| Compound | Space group | Method | Result |
|---|---|---|---|
| sulvanite-type Cu3VSe4 (100)/orthorhombic BaTiO3 (100) | - | r²SCAN+rVV10 | shortest nearest-neighbor distance across the interface 1.82 angstrom |
| C14H12Br4 | No. 2 | r²SCAN+rVV10 | occupation n_2p per C atom 3.1; occupation n_1s per H atom 0.7; occupied H 1s band center relative to the valence band maximum -5.98 eV; occupation n_4p per Br atom 5.2; occupied Br 4p band center relative to the valence band maximum -2.02 eV |